Task: estimate the DFT-PBEsol result for tetragonal Ni6AlSn (space group P4/mmm) (compare: elements).
Answer: volume V from the PBE functional revised for solids (PBEsol) 11.67 Å³/atom, PBEsol formation enthalpy ΔHf at 0 K -0.320 eV/atom and maximum atomic moment m_max at the PBEsol level 0.23 Bohr magnetons